DFT results

At the r2SCAN, for its lowest face level, W5Nb4Ta12NaSe2 (P4/mmm) shows a specific surface energy of 0.33 J/m² and a work function of 2.34 eV.